Simulation summary

Q: What does HSE06+D3 give for berndtite (SnS₂) in P3̄m1, trigonal (applied [11̄00]–[112̄0] shear of +2.4%)?
A: The computed band gap is 2.31 eV.
As measured, unstrained SnS2 (berndtite, P-3m1) has a band gap of 2.1 eV.

Q: What does SOGGA give for InAl₃O₆ in Cm, monoclinic?
A: The computed band gap is 3.11 eV.

Q: What does r²SCAN give for La₂Pd₃PtP₄ in P4̄m2, tetragonal?
A: The maximum ρλ over the transport axes is 52.6 ×10⁻¹⁶ Ω m².

Q: What does r²SCAN give for Cd₅S₂Se₂Te in R3m, rhombohedral?
A: The lowest zone-center optical phonon frequency (negative if imaginary) is 22.26 cm-1, the mean phonon thermal conductivity κph at a temperature of 300 K is 4.017 W/(m·K), the phonon thermal conductivity perpendicular to the c-axis at room temperature is 4.428 W/(m·K) and the mean phonon thermal conductivity κph at room temperature, excluding phonon-isotope scattering is 4.082 W/(m·K).

Q: What does r²SCAN give for Ni₂Ge₃S₃ in R3̄, rhombohedral?
A: The mean net atomic charge of Ni from Bader analysis is 0.22 e, the mean net atomic charge of Ge from Bader analysis is 0.63 e and the mean net atomic charge of S from Bader analysis is -0.78 e.

Task: estimate the r²SCAN with HSE06 band edges result for a crystalline Cr₃Ni/a-ZrO₂ stack, with 2 interfacial O atoms per nm² (remark: a learned potential made the glass; doubtful).
Answer: Schottky barrier Φp 3.796 eV

Q: What does r²SCAN+rVV10 give for WF₆ in Pnma, orthorhombic?
A: The energy separation between the two highest valence bands is 0.00 eV.

Task: estimate the r²SCAN result for Sr₃Y₂P₄ in Pnma, orthorhombic.
Answer: crystallographic density Dx 3.68 g/cm3, ΔE vs. competing phases 78 meV/atom and cohesion energy 4.47 eV/atom